Calculated properties

Task: estimate the HSE06 + SOC result for n-type conduction in cubic Mg₄B₆O₁₂S in No. 217.
Answer: highest power factor over relaxation time (300 K) 2.9 ×10¹⁰ W/(m K² s), highest power factor over relaxation time (600 K) 8.0 ×10¹⁰ W/(m K² s) and highest power factor over relaxation time (900 K) 14 ×10¹⁰ W/(m K² s)

Q: What does r2SCAN+U give for Y2CoRhO6 in P21/c?
A: The energy above hull is 24 meV/atom and the density is 6.67 g/cm³.

Q: What does r2SCAN+rVV10 give for RbH2PO2 in Pnma?
A: The density is 2.74 g/cm³, the energy above competing phases is 40 meV/atom and the cohesive energy is 3.92 eV/atom.

Q: What does r²SCAN give for orthorhombic cesium metatitanate (Cs₂TiO₃) in No. 63?
A: The hole mass (along a) is 7.4 m_e, the hole mass (along b) is 10 m_e and the hole mass (along c) is 11 m_e.

Q: What does r2SCAN+rVV10 give for tetragonal Fr₂NbBr₄Cl₂ in No. 139?
A: The hole mass (in the ab plane) is 14 m_e and the hole mass (along c) is 13 m_e.

Q: What does GGA-PBEsol give for orthorhombic lithium nitridoferrate(II) (Li₄FeN₂) in No. 71 (remark: doubtful: this method may have relaxed the cell to another structure than the given one)?
A: The lattice constant a is 3.352 Å, the lattice constant b is 5.110 Å, the lattice constant c is 9.651 Å, the density is 2.243 g/cm³ and the mean distance to the nearest neighbour is 1.907 Å.

Q: What does r2SCAN with HSE06 band edges give for Zrᵢ in cubic zirconium oxysulfide (ZrOS) in No. 198 (growth conditions giving the lowest defect formation energy)?
A: The formation energy with Fermi level in mid gap is 4.84 eV.

Q: What does r2SCAN+rVV10 give for orthorhombic strontium carbide (SrC₂) in No. 64?
A: The formation energy is -0.14 eV per atom.
When SrC2 (I4/mmm) is measured, the formation enthalpy is -18 kcal/mol (298 K).

Q: What does HSE06 + SOC give for tetragonal Cu₂CdO₄ in No. 88?
A: The undoped Seebeck coefficient with scattering by density of states (900 K) is -925 μV/K.

Task: estimate the r2SCAN+rVV10 result for triclinic C₁₆H₁₄Cl₂Mo₂N₆O₅ in No. 2.
Answer: distance to the next valence band 0.06 eV

Task: estimate the r²SCAN result for tetragonal Re₂OsAl₂ in No. 139.
Answer: bulk modulus 259 GPa

Task: estimate the r²SCAN result for IrAlSi in Cmce.
Answer: calculated band gap 0.00 eV